| Crystal | Space group | System | Method | Remark | Result |
|---|---|---|---|---|---|
| orthorhombic TiCa₂O₄ | Pnma | Ca-site La, site 4c at 0.22 0.25 0.49 | r²SCAN with HSE06 band edges | further charges may be stable | zero phonon line (hole capture at charge 0) 4.43 eV; relaxation energy (hole capture at charge 0) 1.25 eV; mean phonon energy (hole capture at charge 0) 70 meV; lower bound on the Huang Rhys factor (hole capture at charge 0) 17.9; classical barrier to nonradiative capture (hole capture at charge 0) 2.02 eV; emission peak if radiative (hole capture at charge 0) 3.18 eV |
| M-type LuTaO4 | C2/c | N on O's site, site 8f at 0.25 0.47 0.22 | r²SCAN with HSE06 band edges | - | unpaired electrons (charge +3) 0.00; unpaired electrons (charge +2) 1; unpaired electrons (charge +1) 0.00; unpaired electrons (charge 0) 1; unpaired electrons (charge -1) 0.00 |
| orthorhombic AgP₄N₇ | Pmn2₁ | - | r²SCAN | - | energy above hull 36 meV/atom; cohesive energy 4.50 eV/atom; density 3.99 g/cm³ |
| cubic GeSe₂O₆ | Pa3̄ | - | r²SCAN | - | bulk over shear modulus 1.43; longitudinal sound speed 5.15 km/s; transverse sound speed 3.10 km/s; mean sound speed 3.43 km/s; Debye temperature 432 K; minimum lattice thermal conductivity 1.1 W/(m K) |
| YFeNi | Imma | - | r²SCAN | - | log moment slope with log volume 0.92; hydrostatic bulk modulus 103 GPa |
| rhombohedral SnSHCl | R3m | - | optB86b-vdW | - | density of states within about 0.2 eV of the Fermi level 0.208 states/eV per atom; mean Fermi velocity 2.016 10⁵ m/s |
| glassy Al₀.₆₄Y₀.₃₆O₁.₅ | - | - | r²SCAN+rVV10 | a learned potential made the glass | harmonic heat capacity (100 K) 0.210 J/(g K); harmonic heat capacity (150 K) 0.339 J/(g K); harmonic heat capacity (200 K) 0.446 J/(g K); harmonic heat capacity (250 K) 0.531 J/(g K); harmonic heat capacity (300 K) 0.595 J/(g K); harmonic heat capacity (400 K) 0.682 J/(g K) |
| tetragonal PdIr₂Hf | P4/mmm | - | r²SCAN | - | absorption of a small sphere in water (400 to 700 nm) 8.9 μm²/μm³; absorption of a small sphere in water (700 to 1350 nm) 4.8 μm²/μm³ |
| Cs3(B12H12)Br | R-3m | at 300 K | r²SCAN | - | isochoric heat capacity 1.32 MJ/(m³ K); heat capacity weighted anharmonic linewidth percent of frequency 3.0 |
| cubic CrMo₂W | F4̄3m | -2.25% biaxial strain in the (001) plane | r²SCAN | - | calculated band gap 0.00 eV |
| AgScP2S6 | P-31c | interstitial H | r²SCAN+rVV10 with HSE06 band edges | - | transition level above valence band (+1/-1) 1.58 eV; transition level below conduction band (+1/-1) 1.38 eV |
| Ba5Ge2Sb | I4/mcm | - | r²SCAN | - | mean Bader charge (Ba) 1.11 e; mean Bader charge (Ge) -1.68 e; mean Bader charge (Sb) -1.97 e |
| triclinic C₁₄H₁₄N₂NiO₅S₂ | P1̄ | - | r²SCAN+rVV10 shifted to the HSE06 gap | - | refractive index at 589 nm (at 59° from a) 1.69; refractive index at 589 nm (at 35° from a) 1.79; refractive index at 589 nm (at 27° from b) 1.99 |
| triclinic C₆H₁₂CaO₁₄P₂ | P1̄ | - | r²SCAN+rVV10 | without LO-TO splitting | top optical phonon 3620 cm⁻¹ |
| InGaZnO4 | P2/m | N on O's site next to Sn on In's site, an ordered alloy | HSE06 | N_O–Sn_In(+5) may not be converged | metastable transition level above valence band (+5/+4) 1.35 eV; metastable transition level below conduction band (+5/+4) 1.64 eV |
| amorphous Hf2Nd2O7 on 4H-SiC | - | - | r²SCAN with hybrid band edges | a learned potential made the glass; 4f levels left out | hole barrier 2.013 eV |
| orthorhombic ordered W₀.₅Mo₀.₅Rh | Pmm2 | - | TM | - | density of states within about 0.4 eV of the Fermi level 0.784 states/eV per atom |
| tetragonal Ca₂Cs₃At₂Cl₅ | I4/mmm | - | r²SCAN+rVV10 | - | mean Bader charge (Cs) 0.84 e; mean Bader charge (Ca) 1.58 e; mean Bader charge (At) -0.76 e; mean Bader charge (Cl) -0.83 e |
| orthorhombic CuPtRuTi | Pmmm | - | r²SCAN | - | quadrupole coupling size (Ru) 93.8 MHz; highest NQR line (Ru) 26.8 MHz; field gradient Vzz (Cu) -1.52 ×10²¹ V/m²; field gradient's asymmetry (Cu) 0.21; quadrupole coupling size (Cu) 8.07 MHz; highest NQR line (Cu) 4.07 MHz |
| trigonal Bi₂VHf₆ | P31m | Bi-site Sn, 1 in 6 | HSE12s | - | density of states within about 0.4 eV of the Fermi level 0.621 states/eV per atom |
| monoclinic Sr₁₂As₅N₂ | C2/m | - | r²SCAN+rVV10 | - | log moment slope with log volume -0.38; hydrostatic bulk modulus 36.6 GPa |
| AlSnSbO6 | P-31c | Ga on Sn's site, in the growth that favours it most | r²SCAN with HSE06 band edges | further charges may be stable | formation energy with Fermi level at valence band top (charge 0) 2.15 eV; formation energy with Fermi level at valence band top (charge -1) 3.50 eV |
| tetragonal CoTi₂ | I4/mcm | on the lattice of Zr2Co | LDA | - | density of states within about 0.2 eV of the Fermi level 1.437 states/eV per atom |
| glassy Zn₀.₅₄Ge₀.₃Mg₀.₀₉Ga₀.₀₇O₁.₃₃ | - | - | r²SCAN+rVV10 | a learned potential made the glass | harmonic heat capacity (100 K) 0.231 J/(g K); harmonic heat capacity (150 K) 0.333 J/(g K); harmonic heat capacity (200 K) 0.412 J/(g K); harmonic heat capacity (250 K) 0.471 J/(g K); harmonic heat capacity (300 K) 0.515 J/(g K); harmonic heat capacity (400 K) 0.573 J/(g K) |